Calculated properties

## tetragonal PtCs2Cl4 (#123)
r²SCAN+rVV10 results
heat capacity Cv at 50 K: 82.6 J/(mol K)
heat capacity Cv at 100 K: 125.3 J/(mol K)
heat capacity Cv at 200 K: 156.8 J/(mol K)
heat capacity Cv at 298 K: 165.9 J/(mol K)
heat capacity Cv at 600 K: 172.2 J/(mol K)
heat capacity Cv at 1000 K: 173.6 J/(mol K)

## monoclinic AlGa8Zn2 (#12)
DFT-r2SCAN results
ΔE_hull: 102 meV atom⁻¹
cohesion energy: 2.56 eV per atom
DOS at the Fermi level: 0.31 per eV per atom
γ_band: 8.1 mJ/(mol K²)
mass per unit volume: 5.81 g/cm³

## tetragonal CrMo2Si (#131)
DFT-r2SCAN results
ΔE_hull: 63 meV atom⁻¹
cohesion energy: 5.08 eV per atom
DOS at the Fermi level: 0.48 per eV per atom
γ_band: 4.52 mJ/(mol K²)
mass per unit volume: 8.10 g/cm³

## monoclinic BiAu6CuBa2 (#12)
DFT-r2SCAN results
ΔE_hull: 122 meV atom⁻¹
cohesion energy: 3.53 eV per atom
DOS at the Fermi level: 0.34 per eV per atom
γ_band: 8.0 mJ/(mol K²)
mass per unit volume: 11.07 g/cm³
SOC-corrected formation energy: -0.433 eV per atom

## NiAl3 (Ni → Zn substitution at 4 of 8 Ni sites)
DFT-r2SCAN results
remark: it fails the test of stability
relative volume change upon formation from the pure elements: 2.29 %
ΔHf: -0.1352 eV/atom
reaction energy for formation from competing phases: 0.0715 eV/atom

## orthorhombic ordered Ti0.25Zr0.75Co (#47)
PBEsol+DMFT results
Sommerfeld coefficient: 7.834 mJ/(mol K²)

## α-Dy2S3
DFT-r2SCAN results
heat capacity Cv at 50 K: 31.5 J/(mol K)
heat capacity Cv at 100 K: 71.0 J/(mol K)
heat capacity Cv at 200 K: 105.0 J/(mol K)
heat capacity Cv at 298 K: 115.0 J/(mol K)
heat capacity Cv at 600 K: 122.0 J/(mol K)
heat capacity Cv at 1000 K: 124.0 J/(mol K)

## monoclinic PaLaRb2Te4 (#10)
r²SCAN+rVV10 results
ΔE_hull: 21 meV atom⁻¹
cohesion energy: 4.27 eV per atom
DOS at the Fermi level: 0.28 per eV per atom
γ_band: 5.28 mJ/(mol K²)
mass per unit volume: 5.58 g/cm³
SOC-corrected formation energy: -1.418 eV per atom

## triclinic C20H20CoN2O8 (#2)
r²SCAN+rVV10 results
heat capacity Cv at 50 K: 87 J/(mol K)
heat capacity Cv at 100 K: 189 J/(mol K)
heat capacity Cv at 200 K: 342 J/(mol K)
heat capacity Cv at 298 K: 479 J/(mol K)
heat capacity Cv at 600 K: 796 J/(mol K)
heat capacity Cv at 1000 K: 1000 J/(mol K)

## CaCo2GeN (Cmcm)
DFT-r2SCAN results
ΔE_hull: 0.0 meV atom⁻¹
cohesion energy: 4.55 eV per atom
DOS at the Fermi level: 0.32 per eV per atom
γ_band: 3.80 mJ/(mol K²)
mass per unit volume: 6.01 g/cm³

## MgTi4N5 (Immm)
r²SCAN, quasi-harmonic to first order, at constant pressure, with the electrons' part, if any results
constant-pressure heat capacity Cp at 300 K computed with the r2SCAN functional: 188 J/(mol K)

## cubic BiIrTi6 (#200)
PBEsol+DMFT results
Sommerfeld coefficient: 29.008 mJ/(mol K²)

## Fr2CuO2 (I4/mmm)
r²SCAN+rVV10 results
ΔE_hull: 51 meV atom⁻¹
DOS at the Fermi level: 0.66 per eV per atom
γ_band: 7.80 mJ/(mol K²)
mass per unit volume: 6.76 g/cm³
SOC-corrected formation energy: -1.106 eV per atom

## monoclinic GaRhNi6 (#12)
DFT-r2SCAN results
ΔE_hull: 72 meV atom⁻¹
cohesion energy: 4.64 eV per atom
DOS at the Fermi level: 1.03 per eV per atom
γ_band: 19.44 mJ/(mol K²)
mass per unit volume: 9.65 g/cm³

## tetragonal PdRh4Hf5 (#123)
DFT-r2SCAN results
ΔE_hull: 68 meV atom⁻¹
cohesion energy: 6.59 eV per atom
DOS at the Fermi level: 0.71 per eV per atom
γ_band: 16.6 mJ/(mol K²)
mass per unit volume: 13.45 g/cm³
SOC-corrected formation energy: -0.831 eV per atom

## rhombohedral Al2Zn3S6 (#146)
DFT-r2SCAN results
heat capacity Cv at 50 K: 56 J/(mol K)
heat capacity Cv at 100 K: 125 J/(mol K)
heat capacity Cv at 200 K: 207 J/(mol K)
heat capacity Cv at 298 K: 239 J/(mol K)
heat capacity Cv at 600 K: 265 J/(mol K)
heat capacity Cv at 1000 K: 271 J/(mol K)